PtSe2 (P63/mmc) by RPA@r2SCAN => energy relative to the P21/c phase 381.7 meV/atom
orthorhombic Cl (elemental chlorine) (Cmce) by rev-vdW-DF2 => energy relative to the P21/c phase -9.16 meV/atom